crystal, space group, functional, result, lab value
Sr4CoMn2O9, "P1, No. 1", HSE, highest Co on-site moment magnitude within atom-centered spheres 2.62 μB; highest Mn on-site moment magnitude within atom-centered spheres 2.57 μB, -
CeVSbO6, "P-31c, No. 163", HSE, highest V on-site moment magnitude within atom-centered spheres 1.48 μB; highest Ce on-site moment magnitude within atom-centered spheres 0.12 μB, -
Ag3BiF8, "P2, No. 3", HSE, highest Ag on-site moment magnitude within atom-centered spheres 0.57 μB; highest F on-site moment magnitude within atom-centered spheres 0.20 μB, -
MgGaCrO4, "P4122, No. 91", HSE, highest Cr on-site moment magnitude within atom-centered spheres 2.45 μB, -
Rb2TiOs3O12, "C2, No. 5", HSE, highest Os on-site moment magnitude within atom-centered spheres 1.13 μB; highest O on-site moment magnitude within atom-centered spheres 0.15 μB, -
BaGeMoO5, C2/c, HSE, highest Mo on-site moment magnitude within atom-centered spheres 1.04 μB, -
Hf2MoO6, "P-1, No. 2", HSE, highest Mo on-site moment magnitude within atom-centered spheres 1.12 μB, -
RbCdPdF6, "Imma, No. 74", HSE, highest Pd on-site moment magnitude within atom-centered spheres 0.62 μB, -
double perovskite Ca2FeWO6, "P21/c, No. 14", HSE, highest Fe on-site moment magnitude within atom-centered spheres 3.45 μB, -
MnGa2O4 (manganese gallium oxide), "Imma, No. 74", HSE, highest Mn on-site moment magnitude within atom-centered spheres 4.18 μB, "MnGa2O4 (spinel, Fd-3m): ordered moment = 3.6 μB (for Mn, Mn2+ on tetrahedral A sites, neutron diffraction)"
AgNi2IO6, "R3, No. 146", HSE, highest Ni on-site moment magnitude within atom-centered spheres 1.72 μB, -
Rb3Cr(OH)6, R-3c, HSE, highest Cr on-site moment magnitude within atom-centered spheres 2.52 μB, -
CrF2, P21/c, HSE, highest Cr on-site moment magnitude within atom-centered spheres 3.13 μB, "ordered moment = 4 μB (distorted rutile, for Cr)"
Ba2FeUO6, "Fm-3m, No. 225", HSE, highest Fe on-site moment magnitude within atom-centered spheres 4.06 μB; highest U on-site moment magnitude within atom-centered spheres 0.96 μB, -
MnInPaO6, "P312, No. 149", HSE, highest Mn on-site moment magnitude within atom-centered spheres 2.68 μB, -
SrSnVO5, "C2/c, No. 15", HSE, highest V on-site moment magnitude within atom-centered spheres 0.72 μB, -
Rb2NaCu2Br6, "C2/m, No. 12", HSE, highest Cu on-site moment magnitude within atom-centered spheres 0.29 μB, -
TlBi2MnO6, P1, HSE, highest Mn on-site moment magnitude within atom-centered spheres 3.34 μB, -
CuMnO3, P-1, HSE, highest Mn on-site moment magnitude within atom-centered spheres 2.60 μB; highest Cu on-site moment magnitude within atom-centered spheres 0.74 μB; highest O on-site moment magnitude within atom-centered spheres 0.13 μB, -
MnP2O7, "P-1, No. 2", HSE, highest Mn on-site moment magnitude within atom-centered spheres 2.59 μB, -
Zn2V3O8, P-1, HSE, highest V on-site moment magnitude within atom-centered spheres 0.79 μB, -
Ca2CrTiO6, "P21/c, No. 14", HSE, highest Cr on-site moment magnitude within atom-centered spheres 1.67 μB, -
Tl2Cu(CO3)2, P21/c, HSE, highest Cu on-site moment magnitude within atom-centered spheres 0.75 μB, -
AgSO4 (silver(II) sulphate), "I-4, No. 82", HSE, highest Ag on-site moment magnitude within atom-centered spheres 0.54 μB, -
BaVOF4, "Fdd2, No. 43", HSE, highest V on-site moment magnitude within atom-centered spheres 0.72 μB; highest O on-site moment magnitude within atom-centered spheres 0.10 μB, -
Ni3CoSe6, "R3, No. 146", HSE, highest Ni on-site moment magnitude within atom-centered spheres 1.21 μB; highest Co on-site moment magnitude within atom-centered spheres 0.74 μB; highest Se on-site moment magnitude within atom-centered spheres 0.12 μB, -
PbMnIn2I6, "R3, No. 146", HSE, highest Mn on-site moment magnitude within atom-centered spheres 4.61 μB, -
Sr5RhCl5, C2/m, HSE, highest Rh on-site moment magnitude within atom-centered spheres 0.21 μB, -
NaTl2MnCl6, "I4/m, No. 87", HSE, highest Mn on-site moment magnitude within atom-centered spheres 3.71 μB, -
Tl3UF7, "Cm, No. 8", HSE, highest U on-site moment magnitude within atom-centered spheres 1.66 μB, -
Ca3Co2O7, "Cc, No. 9", HSE, highest Co on-site moment magnitude within atom-centered spheres 2.34 μB; highest O on-site moment magnitude within atom-centered spheres 0.14 μB, -
Na5Fe2(CO3)2(PO4)2, Pm, HSE, highest Fe on-site moment magnitude within atom-centered spheres 4.03 μB, -